Bi2SbSe4 (C2/m); r2SCAN+rVV10; nearest-neighbour bond length d(Sb–Se): 2.84 Å; nearest-neighbour bond length d(Bi–Se): 2.86 Å